{"formula": "Fe6Ga2C", "sg": "P4/mmm", "xc": "r2SCAN", "total spin moment per formula unit [μB]": 5.52}
{"formula": "Fe3Co3Ge2", "sg": "P-4m2, tetragonal", "xc": "r2SCAN+rVV10", "magnetic moment per formula unit [μB]": 11.19}
{"formula": "LiSiP", "sg": "Cmcm, orthorhombic", "xc": "HSEsol", "magnetic moment per formula unit [μB]": 0.00}
{"formula": "NaPd3Tl5", "sg": "P6/mmm, hexagonal", "xc": "r2SCAN", "magnetic moment [μB per formula unit]": 0.00}
{"formula": "Fe3Co2Mn", "sg": "P-3m1, trigonal", "xc": "optB86b-vdW", "total spin moment [μB/formula unit]": 12.45}
{"formula": "NbNi9Zn2", "sg": "P4/mmm", "xc": "PBEsol", "remark": "another spin order may be lower", "magnetic moment [μB/formula unit]": 1.87}
{"formula": "LaAuO3", "sg": "Pnma, orthorhombic", "xc": "HSE06", "total spin moment per formula unit [μB]": 0.00}
{"formula": "Li5Fe2V5O12", "sg": "C2, monoclinic", "xc": "r2SCAN", "remark": "another spin order may be lower", "net magnetisation [μB per formula unit]": 1.99}
{"formula": "Li2CoAlO4", "sg": "P-3m1", "xc": "r2SCAN", "total spin moment [μB/formula unit]": 0.00}
{"formula": "Rb2MnI4", "sg": "I4/mmm", "xc": "rSCAN", "remark": "not the ground state", "total magnetic moment [μB/formula unit]": 5.00}
{"formula": "Rh2Pt", "sg": "Pnma, orthorhombic", "xc": "r2SCAN", "total spin moment per formula unit [μB]": 0.00}
{"formula": "KAlSiS4", "sg": "I222, orthorhombic", "xc": "r2SCAN", "total spin moment [μB/formula unit]": 0.00}
{"formula": "RhPd4ZnI", "sg": "P4/mmm, tetragonal", "xc": "r2SCAN", "total magnetic moment per formula unit [μB]": 0.00}
{"formula": "EuTiO3", "sg": "Pm-3m, cubic", "xc": "RPBE", "remark": "in its own antiferromagnetic order", "total magnetization per formula unit [μ_B]": 0.00}
{"formula": "CsCuBr3", "sg": "C2221", "xc": "r2SCAN+rVV10", "net magnetisation [μB per formula unit]": 0.00}
{"formula": "Re2SSe2Te", "sg": "P3m1", "xc": "MS2", "net moment per formula unit [μB]": 0.46}